[r2SCAN+U shifted to the HSE06 gap] hetaerolite (Mn2ZnO4): long-wavelength index of refraction = 2.12, electronic dielectric constant = 4.49, real refractive index (589 nm) = 2.20, birefringence in the long-wavelength limit = 0.278, Δn at 589 nm = 0.291, reciprocal dispersive power = 16; vs experiment: refractive index 2.35 (at 589 nm, middle principal value)
[r2SCAN shifted to the HSE06 gap] La4B6O15 (C2/c): long-wavelength index of refraction = 1.84, electronic dielectric constant = 3.38, real refractive index (589 nm) = 1.86, birefringence in the long-wavelength limit = 0.029, Δn at 589 nm = 0.031, reciprocal dispersive power = 62
[r2SCAN shifted to the HSE06 gap] LiScHfS4 (lithium scandium hafnium sulfide) (Imma): long-wavelength index of refraction = 2.49, electronic dielectric constant = 6.22, real refractive index (589 nm) = 2.73, birefringence in the long-wavelength limit = 0.080, Δn at 589 nm = 0.144, direct-transition absorption onset at α = 1 × 10⁴ cm⁻¹ = 2.35 eV
[r2SCAN shifted to the HSE06 gap] Mg3Mo2O10H2 (P2_1/c): long-wavelength index of refraction = 1.83, electronic dielectric constant = 3.36, real refractive index (589 nm) = 1.87, birefringence in the long-wavelength limit = 0.029, Δn at 589 nm = 0.032, reciprocal dispersive power = 33